rhombohedral SrCu2Ga intermetallic in No. 166 was studied in DFT (r2SCAN), where its cell volume (hexagonal axes) equals 248.8 Å³ and its number of formula units Z equals 3.
Within DFT (r2SCAN), orthorhombic CsLiThTe3 (cesium lithium thorium telluride) in No. 63 is found to have a volume of the conventional unit cell (24 atoms) of 925.7 Å³.
Within PET-OMat-S (machine-learned potential), tetragonal CaIrGe3 (calcium iridium germanide) in No. 107 is found to have a volume of the conventional unit cell of 200.5 Å³ and a number of formula units Z of 2.
tetragonal N2Nb2Sb in No. 139 was studied in r²SCAN+rVV10, where its volume of the conventional unit cell (Z = 2) equals 144.2 Å³ and its volume per atom equals 14.42 Å³.
rhombohedral PbMgO3 (lead magnesium oxide) in No. 161 was studied in DFT (r2SCAN), where its cell volume (hexagonal axes, 30 atoms) equals 361.8 Å³ and its volume per atom equals 12.06 Å³.
Within SevenNet-0+D3(BJ) (machine-learned potential), γ-GaSe in R3m is found to have a conventional cell volume (hexagonal axes) of 297.6 Å³ and a number of formula units Z of 6.
monoclinic In5N2PSb2 in No. 8 was studied in hybrid DFT (HSE06), where its unit-cell volume equals 474.6 Å³ and its number of atoms in the cell equals 20.
trigonal Fr2KI3 (francium potassium iodide) in No. 164 was studied in r²SCAN+rVV10, where its volume of the conventional unit cell (Z = 1) equals 321.7 Å³.
cubic Ba2SnTiO6 (barium tin titanium oxide) in No. 225 was studied in DFT (PBE), where its volume of the conventional unit cell equals 548.3 Å³ and its number of atoms in the cell equals 40.
Within DFT-LDA, tetragonal IrAgCu2 intermetallic in No. 123 is found to have a unit cell volume (4 atoms) of 52.10 Å³.
Within DFT-LDA, B2 CoTi (remark: doubtful) is found to have a unit cell volume of 24.49 Å³ and a number of atoms in the cell of 2.
Al4As3Sb in R3m was studied in N12, where its unit-cell volume (hexagonal axes) equals 571.0 Å³, its number of formula units Z equals 3 and its volume per atom equals 23.79 Å³.
rhombohedral Ba3Mo2O9 (barium molybdenum oxide) in No. 167 was studied in PET-OMAD-S (machine-learned potential), where its unit cell volume (hexagonal axes, Z = 6) equals 1210 Å³.
alpha-titanium in No. 194 was studied in DFT (r2SCAN), where its unit cell volume (2 atoms) equals 34.69 Å³.
Within DFT (r2SCAN), BiGaO3 in Amm2 is found to have a volume of the conventional unit cell (Z = 2) of 137.6 Å³.
Ge2MgO7Sr2 melilite was studied in DFT (PBEsol), where its unit cell volume equals 353.3 Å³, its number of atoms in the cell equals 24 and its volume per atom equals 14.72 Å³.